{"formula": "Al2SnTe", "sg": "I-42d, no. 122", "case": "temp. 600 K", "xc": "r2SCAN+rVV10", "percentage ratio of third-order to harmonic forces under classical thermal sampling": 26, "% of heat-carrying phonon scattering from 4ph processes": 25, "percent of lattice heat conduction due to interband phonon tunneling": 2}